When Cs<sub>2</sub>TiTe<sub>3</sub>O<sub>12</sub> (space group No. 166) is calculated with r2SCAN, the conventional cell volume (hexagonal axes) is 792.2 Å³ and the number of atoms in the cell is 54. We ran HSE03 on MgCd<sub>3</sub>S<sub>3</sub>Se (space group No. 156) and found that its volume of the conventional unit cell (8 atoms) is 205.7 Å³. We ran LDA on Cs2Li2ZrSe4 (space group C222) and found that its unit cell volume is 523.5 Å³ and its number of formula units Z is 2. When ScNbInC (space group P-3m1) is calculated with r2SCAN, the conventional cell volume is 136.3 Å³, the number of formula units Z is 2 and the volume per atom is 17.04 Å³. We ran MACE-MPA-0 (machine-learned potential) on YPt2Zn3 (space group Imm2) and found that its volume of the unit cell is 206.4 Å³, its number of formula units Z is 2 and its volume per atom is 17.20 Å³. When the aluminum niobium oxide Al<sub>3</sub>NbO<sub>7</sub> (space group No. 63) is calculated with PBEsol, the unit cell volume is 546.1 Å³ and the number of atoms in the cell is 44. When ScInGeSiO<sub>7</sub> (space group No. 1) is calculated with MACE-MPA-0 (machine-learned potential), the unit cell volume (Z = 1) is 139.4 Å³ and the volume per atom is 12.68 Å³. When SrAl12O19 (space group P63mc) is calculated with r2SCAN, the cell volume (Z = 2) is 591.4 Å³. We ran PBEsol on the iron germanide Fe<sub>9</sub>Ge (space group No. 12) and found that its unit cell volume is 221.7 Å³, its number of formula units Z is 2 and its volume per atom is 11.08 Å³. When intermetallic Ta<sub>4</sub>Cu<sub>2</sub>Ni (space group No. 65) is calculated with HSEsol, the volume of the unit cell is 205.5 Å³ and the number of formula units Z is 2. When AgGaSTe (space group No. 160) is calculated with PBEsol, the unit cell volume (hexagonal axes) is 306.4 Å³ and the number of formula units Z is 3. We ran WC on intermetallic Hf<sub>4</sub>Co<sub>2</sub>Cu (space group No. 166) and found that its cell volume V (hexagonal axes, Z = 3) is 356.4 Å³. We ran r2SCAN on the barium osmium carbide Ba<sub>2</sub>OsC<sub>2</sub> (space group No. 71) and found that its unit-cell volume is 212.5 Å³, its number of formula units Z is 2 and its volume per atom is 21.25 Å³. We ran HSEsol on orthorhombic indium vanadate and found that its unit cell volume is 318.0 Å³ and its number of atoms in the cell is 24. When strontium orthogermanate (space group No. 14) is calculated with r2SCAN, the unit cell volume is 417.3 Å³, the number of atoms in the cell is 28 and the volume per atom is 14.90 Å³. When intermetallic YZrRu<sub>4</sub> (space group No. 216) is calculated with r2SCAN, the volume of the unit cell (24 atoms) is 407.0 Å³. We ran PBEsol on ZrSiO4 (space group Cmmm) and found that its cell volume V (12 atoms) is 123.6 Å³. When Sr<sub>2</sub>SbNbTe<sub>6</sub> (space group No. 164) is calculated with PBEsol, the unit cell volume is 339.5 Å³, the number of formula units Z is 1 and the volume per atom is 33.95 Å³. When CrCl<sub>3</sub>·6H<sub>2</sub>O (space group No. 167) is calculated with r2SCAN+U+rVV10, the volume of the unit cell (hexagonal axes) is 1407 Å³, the number of formula units Z is 6 and the volume per atom is 10.66 Å³. We ran r2SCAN on the barium mercury gold arsenide Ba<sub>2</sub>HgAuAs<sub>2</sub> (space group No. 187) and found that its unit cell volume is 174.2 Å³, its number of atoms in the cell is 6 and its volume per atom is 29.03 Å³. When ZnTe (space group F-43m) is calculated with bond-order (force field), the conventional cell volume is 219.1 Å³, the number of atoms in the cell is 8 and the volume per atom is 27.39 Å³. When CoIrSb<sub>2</sub>Te<sub>2</sub> (space group No. 4) is calculated with vdW-DF3-opt1, the cell volume is 255.1 Å³ and the number of formula units Z is 2. When the lithium indium gallium selenide Li<sub>4</sub>In<sub>3</sub>GaSe<sub>8</sub> (space group No. 160) is calculated with PET-OMAD-S (machine-learned potential), the unit cell volume (hexagonal axes) is 1197 Å³, the number of atoms in the cell is 48 and the volume per atom is 24.95 Å³. We ran r2SCAN+D3(BJ) on ZnSbI (space group No. 63) and found that its conventional cell volume is 405.5 Å³, its number of atoms in the cell is 12 and its volume per atom is 33.79 Å³. We ran PBE on strontium magnesium fluoride (space group No. 4) and found that its unit-cell volume is 998.6 Å³, its number of formula units Z is 12 and its volume per atom is 13.87 Å³. We ran r2SCAN+rVV10 on antiperovskite Ba<sub>3</sub>SnO and found that its unit cell volume (Z = 1) is 160.7 Å³. When NbSiC<sub>2</sub> (space group No. 156) is calculated with MACE-MPA-0 (machine-learned potential), the unit cell volume (16 atoms) is 196.5 Å³ and the volume per atom is 12.28 Å³. When intermetallic Rh<sub>4</sub>Fe (space group No. 87) is calculated with MACE-MPA-0 (machine-learned potential) (remark: not the ground state), the unit cell volume is 138.4 Å³ and the number of atoms in the cell is 10. When HgAu2SnTe4 (space group Pc) is calculated with r2SCAN+rVV10, the volume of the unit cell is 523.7 Å³ and the number of formula units Z is 2. We ran r2SCAN on the nickel arsenide Ni<sub>5</sub>As (space group No. 12) and found that its cell volume V is 264.4 Å³ and its number of atoms in the cell is 24. When Fe2GaB2 (space group Cmmm) is calculated with PBEsol, the cell volume V is 89.60 Å³ and the number of formula units Z is 2. When SrAs2Se3S (space group P1) is calculated with PBEsol, the unit cell volume is 190.9 Å³ and the number of formula units Z is 1.